| Compound | Space group | Case | expt. | Theory | Remark | Result |
|---|---|---|---|---|---|---|
| Sc2ZnAl3 | Pmm2 | - | - | r2SCAN meta-GGA | - | absorptive part of the interband relative permittivity at 0.5 eV 34; absorptive part of the interband relative permittivity at 0.75 eV 32; absorptive part of the interband relative permittivity at 1 eV 27; absorptive part of the interband relative permittivity at 1.25 eV 27; absorptive part of the interband relative permittivity at 1.5 eV 24; absorptive part of the interband relative permittivity at 2 eV 18 |
| wurtzite aluminum phosphide | - | conduction-band electrons | - | HSE06 + SOC | - | thermopower S with 1e+18 carriers/cm³ at 300 K -506 μV/K; thermopower S with 1e+19 carriers/cm³ at 300 K -310 μV/K; thermopower S with 1e+20 carriers/cm³ at 300 K -140 μV/K; thermopower S with 1e+21 carriers/cm³ at 300 K -60 μV/K |
| KLiI2 | Cmcm | - | - | r2SCAN+rVV10 | - | average volume per atom 36.5 Å³/atom |
| LuZn2 | Imma | (101) facet, outermost layer Lu, subsurface Lu | - | r2SCAN meta-GGA | - | E_vac − EF 3.05 eV |
| HfW2N4 | Pnnm | (211) facet | - | r2SCAN meta-GGA | - | surface energy σ 2.38 J m-2 |
| SrCe3V4O16 | P-4m2 | - | - | r2SCAN+U | - | V–O nearest-neighbor distance 1.69 angstrom; Ce–O nearest-neighbor distance 2.38 angstrom; Sr–O nearest-neighbor distance 2.46 angstrom |
| RbV(HPO3)2 | Cmc21 | - | - | r2SCAN+U | - | Rb-projected ⟨ωph⟩ 81 cm⁻¹; V-projected ⟨ωph⟩ 297 cm⁻¹; H-projected ⟨ωph⟩ 1476 cm⁻¹; P-projected ⟨ωph⟩ 586 cm⁻¹; O-projected ⟨ωph⟩ 479 cm⁻¹ |
| C6H12N2O8S3Zn | P21 | - | - | r2SCAN+rVV10 | - | C 2p electron count per atom (filled states) 2.3; occupied C 2p band centre relative to the VBM -5.75 eV; O 2p electron count per atom (filled states) 4.9; occupied O 2p band centre relative to the VBM -4.31 eV; S 3p electron count per atom (filled states) 3.8; occupied S 3p band centre relative to the VBM -3.54 eV |
| non-crystalline 61.9SiO2-27.6MgO-10.5Sc2O3 (mol%) | - | - | - | a learned potential | - | density 2.680 g/cm^3; atomic density (N) 75.409 atoms/nm³; mean cation coordination number 4.496 |
| ordered W0.25Mo0.75Se2 | P-6m2 | - | - | HSE06+D3 | - | E_form -0.73 eV/atom |
| LiPdCd | P3m1 | - | - | r2SCAN meta-GGA | - | Fermi-level density of states 0.27 per eV per atom |
| nitinol | P31m | - | TiNi (B2, Pm-3m): bulk modulus 140 GPa | r2SCAN meta-GGA | - | normalized volume derivative of the magnetic moment, (V/M)(dM/dV) 0.78; K 162 GPa |
| BaSr3Au2 | C2/m | - | - | r2SCAN meta-GGA | - | ρλ along the worst axis 47.0 ×10⁻¹⁶ Ω m²; degree of transport spin polarisation -6 % |
| V5Sb4 | I4/m | (110) facet, film thickness 6.9 Å | - | r2SCAN meta-GGA | - | E_vac − EF 4.46 eV |
| Gd2PoS2 | P-3m1 | - | - | r2SCAN + SOC | - | mL(Gd) with spins along the a direction 0.022 μ_B |
| film of potassium magnesium fluoride (100) (Pm-3m) on barium stannate (100) (Pm-3m) | - | - | - | r2SCAN+rVV10 | - | work of separation per unit area 2.03 J m-2; smallest cross-interface atomic separation 1.97 angstrom; interface dipole Δ 0.876 eV |
| m-hafnium oxide | - | defect pair of a Li interstitial defect and N replacing O (Li_i–N_O) | - | HSE06 hybrid DFT | some electrons of N_O–Li_i(-2) may be the host's own; some electrons of Li_i(-1) may be the host's own | complex binding energy for (N_O–Li_i)^2- from N_O^- + Li_i^- (positive means attraction) -0.04 eV |
| BaZrO3 | R-3c | interstitial O, in the growth that favours it most | - | r2SCAN with HSE06 band edges | further charges may be stable | E_f(q = 0, EF = E_VBM) 2.08 eV; E_f(q = -1, EF = E_VBM) 4.73 eV; E_f(q = -2, EF = E_VBM) 7.13 eV |
| Y2FeIrO7 | Imma | - | - | r2SCAN+U | - | ωp 0.44 eV; rms band velocity at the Fermi level 1.24 ×10⁵ m/s; resistivity–mean free path product (ρλ) 372 ×10⁻¹⁶ Ω m²; lowest plasma frequency ωp 0.27 eV; Drude plasma energy (maximum over directions) 0.63 eV; electrical resistivity times electron mean free path (ρ·λ) for transport along the best axis 224 ×10⁻¹⁶ Ω m² |
| Ti3PtAl2C | Fd-3m | - | - | r2SCAN meta-GGA | - | theoretical energy gap 0.00 eV |
| Sn3SeS2 | Pnma | - | - | r2SCAN+rVV10 | - | rigidity modulus 21 GPa; elastic modulus (E) 51 GPa |
| ordered MgSn0.5Ge0.5N2 | Pmn21 | temp. 600 K | - | r2SCAN meta-GGA | - | ω at 50% κph accumulation (100 nm grains) 107 cm⁻¹; ω at 90% κph accumulation (100 nm grains) 291 cm⁻¹ |
| CaYPt4In2 | P-6m2 | neutral In-on-Y antisite defect (In_Y), relative to the pure elements, supercell of 32 atoms | - | PET-OMAD-S (machine-learned potential) | - | ΔEf 2.21 eV |
| Mg2Pd6Pt | P42/mnm | - | - | r2SCAN meta-GGA | - | Mg–Pd nearest-neighbor distance 2.73 angstrom; Pd–Pt nearest-neighbor distance 2.75 angstrom |